{"formula": "LiOCN", "sg": "R3m", "xc": "rev-vdW-DF2", "unit cell volume (hexagonal axes) [Å³]": 129.7, "number of atoms in the cell": 12}
{"formula": "Cu₄Cd₃SnBi₄", "sg": "P4̄3m", "xc": "DFT (LDA)", "conventional cell volume [Å³]": 264.1, "number of formula units Z": 1}